La4SiGe3 in #8 by SevenNet-l3i5 (machine-learned potential) -> unit cell volume (16 atoms) 429.8 Å³, volume per atom 26.86 Å³
Nb4Ba4Cs5O16 in #2 by r2SCAN+rVV10 -> unit cell volume 693.7 Å³, number of formula units Z 1
Zn19SnC20N40 in #1 by DFT (r2SCAN) -> unit cell volume (Z = 1) 1055 Å³
niobium disulfide in #164 by DFT (r2SCAN) -> unit cell volume (9 atoms) 183.2 Å³, volume per atom 20.35 Å³
BiSnAg in #8 by DFT-PBEsol -> unit cell volume 159.4 Å³, number of formula units Z 2
NaLi2Ca6N3Te3 in C2/m by DFT-PBEsol (remark: doubtful: it relaxed to a cell whose proportions differ from the given one's by over 8%) -> unit cell volume (Z = 2) 609.6 Å³, volume per atom 20.32 Å³
chromium hexacarbonyl in #62 by HSEsol -> unit cell volume (52 atoms) 922.0 Å³
GaAl3Ba2O8 in #1 by MACE-MPA-0 (machine-learned potential) -> unit cell volume 220.3 Å³, number of formula units Z 1, volume per atom 15.74 Å³
ZnMg3Te4 in #215 by DFT (r2SCAN) -> unit cell volume 259.6 Å³, number of atoms in the cell 8
RbAgS in P-6m2 by r2SCANh -> unit cell volume 81.17 Å³, number of formula units Z 1
Cs6H4S in #63 by r2SCAN+rVV10 -> unit cell volume (44 atoms) 1479 Å³
Ir4Ge3 in #12 by DFT (r2SCAN) -> unit cell volume (112 atoms) 1733 Å³